r2SCAN+rVV10 predicts that Ag3NbSe4 in P-43m (at 300 K) has a size of cubic forces relative to harmonic forces in per cent for classical thermal motion of 20, a percentage contribution of four-phonon processes to the scattering of heat-carrying phonons of 35 and a 100 × κ_C/(κ_P + κ_C) of 4. r2SCAN+rVV10 predicts that gold monocyanide in P6mm (T/K = 300) has a size of cubic forces relative to harmonic forces in per cent for classical thermal motion of 16, a percentage contribution of four-phonon processes to the scattering of heat-carrying phonons of 30 and a 100 × κ_C/(κ_P + κ_C) of 1. r2SCAN gives Zr(C2O4)(OH)2 in C2/c (T/K = 300) a size of cubic forces relative to harmonic forces in per cent for classical thermal motion of 13. r2SCAN gives strontium hafnium tin oxide (Sr2HfSnO6) in P21/c (T/K = 600) a size of cubic forces relative to harmonic forces in per cent for classical thermal motion of 20, a percentage contribution of four-phonon processes to the scattering of heat-carrying phonons of 15 and a 100 × κ_C/(κ_P + κ_C) of 26. r2SCAN predicts that barium zirconium trisilicate in P-6c2 (T/K = 600) has a size of cubic forces relative to harmonic forces in per cent for classical thermal motion of 19, a percentage contribution of four-phonon processes to the scattering of heat-carrying phonons of 15 and a 100 × κ_C/(κ_P + κ_C) of 36. r2SCAN predicts that Bi2Cu5B4O14 in P-1 (T/K = 300) has a size of cubic forces relative to harmonic forces in per cent for classical thermal motion of 14. r2SCAN predicts that strontium niobium tungsten nitride (Sr2NbWN5) in Cmc21 (T/K = 600) has a size of cubic forces relative to harmonic forces in per cent for classical thermal motion of 21, a percentage contribution of four-phonon processes to the scattering of heat-carrying phonons of 11 and a 100 × κ_C/(κ_P + κ_C) of 17. r2SCAN+rVV10 predicts that FeIn2TeSe3 in P1 (T/K = 600) has a size of cubic forces relative to harmonic forces in per cent for classical thermal motion of 29, a percentage contribution of four-phonon processes to the scattering of heat-carrying phonons of 20 and a 100 × κ_C/(κ_P + κ_C) of 6. r2SCAN gives Ga2SiO4F2 in Pnma (T/K = 600) a size of cubic forces relative to harmonic forces in per cent for classical thermal motion of 19, a percentage contribution of four-phonon processes to the scattering of heat-carrying phonons of 7 and a 100 × κ_C/(κ_P + κ_C) of 13. r2SCAN+U predicts that O3-lithium chromite (T/K = 300) has a size of cubic forces relative to harmonic forces in per cent for classical thermal motion of 15, a percentage contribution of four-phonon processes to the scattering of heat-carrying phonons of 21 and a 100 × κ_C/(κ_P + κ_C) of 2. r2SCAN+rVV10 predicts that AgSn2As3 in Cc (at 300 K) has a size of cubic forces relative to harmonic forces in per cent for classical thermal motion of 20 and a percentage contribution of four-phonon processes to the scattering of heat-carrying phonons of 23. r2SCAN+rVV10 predicts that lead monoselenide in Cm (T/K = 300) has a size of cubic forces relative to harmonic forces in per cent for classical thermal motion of 23, a percentage contribution of four-phonon processes to the scattering of heat-carrying phonons of 12 and a 100 × κ_C/(κ_P + κ_C) of 11. r2SCAN+rVV10 gives copper mercury gallium telluride (CuHg2GaTe4) in I-42m (T/K = 300) a size of cubic forces relative to harmonic forces in per cent for classical thermal motion of 24, a percentage contribution of four-phonon processes to the scattering of heat-carrying phonons of 28 and a 100 × κ_C/(κ_P + κ_C) of 6. r2SCAN+U gives NiIn2SnO6 in R3 (at 600 K) a size of cubic forces relative to harmonic forces in per cent for classical thermal motion of 21, a percentage contribution of four-phonon processes to the scattering of heat-carrying phonons of 8 and a 100 × κ_C/(κ_P + κ_C) of 9. r2SCAN gives Na2CuP2O7 in C2/c (at 300 K) a size of cubic forces relative to harmonic forces in per cent for classical thermal motion of 14, a percentage contribution of four-phonon processes to the scattering of heat-carrying phonons of 24 and a 100 × κ_C/(κ_P + κ_C) of 25. r2SCAN+rVV10 gives BaGdAgS3 in Cmcm (at 300 K) a size of cubic forces relative to harmonic forces in per cent for classical thermal motion of 20, a percentage contribution of four-phonon processes to the scattering of heat-carrying phonons of 12 and a 100 × κ_C/(κ_P + κ_C) of 5. r2SCAN predicts that bismuth indium oxide (BiInO4) in P2/c (T/K = 600) has a size of cubic forces relative to harmonic forces in per cent for classical thermal motion of 22, a percentage contribution of four-phonon processes to the scattering of heat-carrying phonons of 8 and a 100 × κ_C/(κ_P + κ_C) of 7. r2SCAN+U predicts that Fe(SeO4)F in P-1 (at 600 K) has a size of cubic forces relative to harmonic forces in per cent for classical thermal motion of 22, a percentage contribution of four-phonon processes to the scattering of heat-carrying phonons of 29 and a 100 × κ_C/(κ_P + κ_C) of 29. r2SCAN+U gives zinc manganese oxide (ZnMn3O7) in R-3 (T/K = 300) a size of cubic forces relative to harmonic forces in per cent for classical thermal motion of 13, a percentage contribution of four-phonon processes to the scattering of heat-carrying phonons of 4 and a 100 × κ_C/(κ_P + κ_C) of 2. r2SCAN+rVV10 gives Ba2GeAs2 in P21/c (T/K = 300) a size of cubic forces relative to harmonic forces in per cent for classical thermal motion of 20, a percentage contribution of four-phonon processes to the scattering of heat-carrying phonons of 5 and a 100 × κ_C/(κ_P + κ_C) of 7. r2SCAN+rVV10 predicts that Mn3PS8 in R-3m (T/K = 600) has a size of cubic forces relative to harmonic forces in per cent for classical thermal motion of 22, a percentage contribution of four-phonon processes to the scattering of heat-carrying phonons of 10 and a 100 × κ_C/(κ_P + κ_C) of 2. r2SCAN+rVV10 predicts that MgCd2Se3 in Imm2 (at 300 K) has a size of cubic forces relative to harmonic forces in per cent for classical thermal motion of 24, a percentage contribution of four-phonon processes to the scattering of heat-carrying phonons of 21 and a 100 × κ_C/(κ_P + κ_C) of 2. r2SCAN gives lutetium magnesium sulfide (Lu2MgS4) in Fd-3m (T/K = 300) a size of cubic forces relative to harmonic forces in per cent for classical thermal motion of 19, a percentage contribution of four-phonon processes to the scattering of heat-carrying phonons of 8 and a 100 × κ_C/(κ_P + κ_C) of 2. r2SCAN+rVV10 gives zinc manganese telluride (Zn4MnTe5) in I-4 (T/K = 300) a size of cubic forces relative to harmonic forces in per cent for classical thermal motion of 22, a percentage contribution of four-phonon processes to the scattering of heat-carrying phonons of 21 and a 100 × κ_C/(κ_P + κ_C) of 1.